{"formula": "Li3Na2B5O10", "sg": "P2_1/c", "xc": "r2SCAN", "volume of the unit cell (80 atoms) [Å³]": 773.6}
{"formula": "ZnAuCsSe2", "sg": "Cmme", "xc": "PBEsol", "unit cell volume (Z = 4) [Å³]": 559.5}
{"formula": "Cr3Si", "sg": "Pm-3n", "xc": "PBEsol", "unit cell volume (Z = 2) [Å³]": 89.00, "volume per atom [Å³]": 11.13}
{"formula": "Cu2Ca2Si", "sg": "Immm", "xc": "r2SCAN", "volume of the unit cell [Å³]": 195.5, "number of atoms in the cell": 10, "volume per atom [Å³]": 19.55}
{"formula": "ordered Sr0.25Ca0.75O", "sg": "R-3m", "xc": "rigid-ion Morse (force field)", "volume of the conventional unit cell (hexagonal axes) [Å³]": 345.0, "number of atoms in the cell": 24}
{"formula": "Zr3C2Cl2", "sg": "P3m1", "xc": "r2SCAN", "unit cell volume (Z = 1) [Å³]": 120.4}
{"formula": "GaZnF5", "sg": "Immm", "xc": "PBEsol", "cell volume (14 atoms) [Å³]": 179.4, "volume per atom [Å³]": 12.81}
{"formula": "Pb3Cs2S4", "sg": "Ibam", "xc": "PBE", "unit cell volume (Z = 4) [Å³]": 1392}
{"formula": "Nb2MgS4", "sg": "Pnnm", "xc": "r2SCAN", "unit cell volume (14 atoms) [Å³]": 253.4}
{"formula": "thallium iodide", "sg": "Cmcm", "xc": "PET-MAD-S 1.6 (machine-learned potential)", "volume of the conventional unit cell [Å³]": 320.8, "number of atoms in the cell": 8}
{"formula": "In4Co2Sc3", "sg": "P-6", "xc": "r2SCAN", "volume of the unit cell (9 atoms) [Å³]": 172.3, "volume per atom [Å³]": 19.14}
{"formula": "Cu4NiSr5", "sg": "Cmcm", "xc": "r2SCAN", "unit cell volume (Z = 4) [Å³]": 1112}
{"formula": "ZrCuCsS3", "sg": "Cmcm", "xc": "r2SCAN", "cell volume (Z = 4) [Å³]": 579.1}
{"formula": "Pt2NiPdAu2Ga2", "sg": "P4mm", "xc": "HSE06", "volume of the unit cell [Å³]": 118.6, "number of formula units Z": 1, "volume per atom [Å³]": 14.83}
{"formula": "Ca2RbKAsSb", "sg": "P4mm", "xc": "r2SCAN", "cell volume V (6 atoms) [Å³]": 223.2}
{"formula": "TaPt2S6", "sg": "C2/m", "xc": "rVV10", "unit cell volume (Z = 2) [Å³]": 371.8}
{"formula": "Ni2BaRb3F9", "sg": "P-3m1", "xc": "r2SCAN+U", "unit cell volume (15 atoms) [Å³]": 251.8, "volume per atom [Å³]": 16.79}
{"formula": "Pb2TiSnO6", "sg": "Fm-3m", "xc": "LDA", "unit cell volume [Å³]": 502.3, "number of formula units Z": 4}
{"formula": "Sc3Ni6Ge2", "sg": "Im-3m", "xc": "r2SCAN", "cell volume V [Å³]": 615.6, "number of atoms in the cell": 44}
{"formula": "MoWMg2O6", "sg": "P1", "xc": "r2SCAN+U", "unit cell volume (10 atoms) [Å³]": 110.3}
{"formula": "Cu2SrLi2N2", "sg": "I4_1/amd", "xc": "r2SCAN", "cell volume V (Z = 4) [Å³]": 376.9, "volume per atom [Å³]": 13.46}
{"formula": "IrCs2OCl5", "sg": "Cmcm", "xc": "r2SCAN+rVV10", "volume of the unit cell [Å³]": 985.0, "number of atoms in the cell": 36, "volume per atom [Å³]": 27.36}
{"formula": "Zr2TiWS8", "sg": "C2/m", "xc": "HSE06", "unit cell volume [Å³]": 505.6, "number of atoms in the cell": 24}
{"formula": "AuBr", "sg": "P42/ncm", "xc": "PBE+D3(BJ)", "cell volume V [Å³]": 218.5, "number of formula units Z": 4}
{"formula": "C4N2H12Br", "sg": "P2_1/c", "xc": "PBEsol", "cell volume V [Å³]": 690.9, "number of atoms in the cell": 76}
{"formula": "RbAuI3", "sg": "C2/m", "xc": "r2SCAN+rVV10", "unit cell volume (Z = 4) [Å³]": 795.0}
{"formula": "MgV2O10P2", "sg": "C2", "xc": "r2SCAN+U", "unit cell volume [Å³]": 370.2, "number of formula units Z": 2}
{"formula": "Cd2HgZnSe4", "sg": "P-4m2", "xc": "PET-OMAD-S (machine-learned potential)", "cell volume [Å³]": 214.1, "number of formula units Z": 1}
{"formula": "C5H6FN3O3", "sg": "P2_1/m", "xc": "r2SCAN+rVV10", "conventional cell volume [Å³]": 331.9, "number of formula units Z": 2}
{"formula": "Co2VTaSb2", "sg": "P-4m2", "xc": "TM", "unit cell volume [Å³]": 100.1, "number of formula units Z": 1}
{"formula": "wurtzite-derived Mg2SbN3", "sg": "Cmc2_1", "xc": "r2SCAN+rVV10", "unit cell volume [Å³]": 321.6, "number of formula units Z": 4}
{"formula": "Nb2B", "sg": "R3m", "xc": "r2SCAN", "unit-cell volume (hexagonal axes, Z = 6) [Å³]": 256.5}